Task: estimate the r²SCAN result for La2Pd3Ge2 (C2/m).
Answer: ratio of absorption cross-section to particle volume for a small sphere suspended in water at wavelengths of 400 to 700 nm 15 μm²/μm³ and ratio of absorption cross-section to particle volume for a small sphere suspended in water at wavelengths of 700 to 1350 nm 5.1 μm²/μm³

Task: estimate the r²SCAN result for copper manganese antimonide (F-43m).
Answer: ratio of absorption cross-section to particle volume for a small sphere suspended in water at wavelengths of 400 to 700 nm 9.7 μm²/μm³ and ratio of absorption cross-section to particle volume for a small sphere suspended in water at wavelengths of 700 to 1350 nm 3.1 μm²/μm³